Simulation summary

When n-type carriers in Ba(OH)2·H2O (space group Pmc21, orthorhombic) is calculated with HSE06 + spin-orbit coupling, the highest power factor over relaxation time (300 K) is 2.9 ×10¹⁰ W/(m K² s), the highest power factor over relaxation time (600 K) is 8.1 ×10¹⁰ W/(m K² s) and the highest power factor over relaxation time (900 K) is 14 ×10¹⁰ W/(m K² s). When electrons in InGa3O6 (space group P-1) is calculated with HSE06 + spin-orbit coupling, the highest power factor over relaxation time (300 K) is 2.1 ×10¹⁰ W/(m K² s), the highest power factor over relaxation time (600 K) is 5.9 ×10¹⁰ W/(m K² s) and the highest power factor over relaxation time (900 K) is 11 ×10¹⁰ W/(m K² s). We ran r2SCAN + spin-orbit coupling on electrons in BaCa2O3 (space group P-3m1) and found that its highest power factor over relaxation time (300 K) is 12 ×10¹⁰ W/(m K² s), its highest power factor over relaxation time (600 K) is 34 ×10¹⁰ W/(m K² s) and its highest power factor over relaxation time (900 K) is 57 ×10¹⁰ W/(m K² s). When n-type carriers in SnCd2GeAs4 (space group I-4, tetragonal) is calculated with HSE06 + spin-orbit coupling, the highest power factor over relaxation time (300 K) is 0.68 ×10¹⁰ W/(m K² s), the highest power factor over relaxation time (600 K) is 1.9 ×10¹⁰ W/(m K² s) and the highest power factor over relaxation time (900 K) is 3.6 ×10¹⁰ W/(m K² s). We ran HSE06 + spin-orbit coupling on holes in SnZnAg2Te3S (space group Cm, monoclinic) and found that its highest power factor over relaxation time (with a coefficient of at least 100 microvolt per K, 300 K) is 7.6 ×10¹⁰ W/(m K² s). We ran HSE06 + spin-orbit coupling on holes in Mg2SeS (space group I-42d, tetragonal) and found that its highest power factor over relaxation time (300 K) is 15 ×10¹⁰ W/(m K² s), its highest power factor over relaxation time (600 K) is 32 ×10¹⁰ W/(m K² s) and its highest power factor over relaxation time (900 K) is 43 ×10¹⁰ W/(m K² s). When n-type carriers in Sr2GeSe2S2 (space group Ama2, orthorhombic) is calculated with HSE06 + spin-orbit coupling, the highest power factor over relaxation time (300 K) is 2.8 ×10¹⁰ W/(m K² s), the highest power factor over relaxation time (600 K) is 7.3 ×10¹⁰ W/(m K² s) and the highest power factor over relaxation time (900 K) is 11 ×10¹⁰ W/(m K² s). When holes in SnBe2SiP4 (space group I-4, tetragonal) is calculated with HSE06 + spin-orbit coupling, the highest power factor over relaxation time (300 K) is 10 ×10¹⁰ W/(m K² s), the highest power factor over relaxation time (600 K) is 37 ×10¹⁰ W/(m K² s) and the highest power factor over relaxation time (900 K) is 73 ×10¹⁰ W/(m K² s). When holes in alpha-Al2BaGe2 is calculated with r2SCAN + spin-orbit coupling (remark: The undoped crystal's own electrons and holes change the coefficient by 10 μV/K or more up to 10²⁰ per cm³ at 300 K, up to 10²⁰ at 600 K and up to 10²⁰ at 900 K, and the second set's often at heavier doping and lower temperature too. Those values, of which some even have their sign reversed, hang on the overlap, and on giving electrons and holes the same relaxation time. r2SCAN can close a real gap. HSE06 gives these bands no gap), the highest power factor over relaxation time (300 K) is 5.7 ×10¹⁰ W/(m K² s), the highest power factor over relaxation time (600 K) is 14 ×10¹⁰ W/(m K² s) and the highest power factor over relaxation time (900 K) is 23 ×10¹⁰ W/(m K² s). We ran r2SCAN + spin-orbit coupling on electrons in ZnSb2 (space group P21/c) (remark: The undoped crystal's own electrons and holes change the coefficient by 10 μV/K or more up to 10¹⁸ per cm³ at 600 K and up to 10¹⁹ at 900 K, and the second set's often at heavier doping and lower temperature too. Those values hang on the gap, and on giving electrons and holes the same relaxation time. r2SCAN usually makes a gap too narrow. HSE06 gives these bands a gap of 0.80 eV) and found that its highest power factor over relaxation time (with a coefficient of at least 100 microvolt per K, 300 K) is 10 ×10¹⁰ W/(m K² s). When n-type carriers in Ti2Y2O7 (space group Cmc21, orthorhombic) is calculated with HSE06 + spin-orbit coupling, the highest power factor over relaxation time (300 K) is 17 ×10¹⁰ W/(m K² s), the highest power factor over relaxation time (600 K) is 25 ×10¹⁰ W/(m K² s) and the highest power factor over relaxation time (900 K) is 29 ×10¹⁰ W/(m K² s). When n-type carriers in kesterite-type ZnCu2GeTe4 is calculated with HSE06 + spin-orbit coupling, the highest power factor over relaxation time (300 K) is 4.2 ×10¹⁰ W/(m K² s), the highest power factor over relaxation time (600 K) is 14 ×10¹⁰ W/(m K² s) and the highest power factor over relaxation time (900 K) is 25 ×10¹⁰ W/(m K² s).